compound	space group	method	remark	result
Ni7Cu2	P-62m, No. 189	r2SCAN meta-GGA	-	volume of the conventional unit cell (Z = 1) 97.40 Å³; volume per atom 10.82 Å³
Zr2TiCu3	P4/mmm, No. 123	r2SCAN meta-GGA	-	volume of the conventional unit cell 98.06 Å³; number of formula units Z 1; volume per atom 16.34 Å³
Pt4BiSb3Se4	Cm	r2SCAN meta-GGA	-	volume of the conventional unit cell 549.6 Å³; number of formula units Z 2
Ga2Al3BN2As4	Cm, No. 8	HSE06 hybrid DFT	-	volume of the conventional unit cell (Z = 2) 415.4 Å³
NbVN2	Cm, No. 8	r2SCAN meta-GGA	-	volume of the conventional unit cell (32 atoms) 311.9 Å³
Sr2CuSi	R3m	DFT (PBEsol)	-	volume of the conventional unit cell (hexagonal axes, Z = 3) 364.0 Å³; volume per atom 30.33 Å³
zinc silicon phosphide (ZnSiP2)	Pna2_1, No. 33	MACE-MPA-0 (machine-learned potential)	-	volume of the conventional unit cell (Z = 4) 314.7 Å³
tellurium tetrabromide (TeBr4)	C2/c, No. 15	r2SCAN+rVV10	-	volume of the conventional unit cell (20 atoms) 668.0 Å³; volume per atom 33.40 Å³
FeCrVO7	R3, No. 146	r2SCAN+U	-	volume of the conventional unit cell (hexagonal axes, 30 atoms) 488.4 Å³
La7BiBr12	R-3m, No. 166	r2SCAN+rVV10	-	volume of the conventional unit cell (hexagonal axes) 1807 Å³; number of formula units Z 3
TiMoCSn	Pmm2	DFT (PBEsol)	-	volume of the conventional unit cell (Z = 1) 69.31 Å³; volume per atom 17.33 Å³
Hf7SiO16	P1	r2SCAN meta-GGA	-	volume of the conventional unit cell (Z = 2) 538.6 Å³
rutile vanadium dioxide	P4_2/mnm, No. 136	PET-OMat-S (machine-learned potential)	doubtful: it relaxed to a cell whose proportions differ from the given one's by over 8%	volume of the conventional unit cell 61.83 Å³; number of atoms in the cell 6; volume per atom 10.30 Å³
TaRhAu	I4mm, No. 107	DFT-LDA	-	volume of the conventional unit cell 93.98 Å³; number of atoms in the cell 6
Mg2HgZnS4	I-42m, No. 121	vdW-DF2	-	volume of the conventional unit cell 389.8 Å³; number of formula units Z 2; volume per atom 24.36 Å³
RaMg2Se3	Immm, No. 71	DFT (PBEsol)	-	volume of the conventional unit cell (12 atoms) 319.0 Å³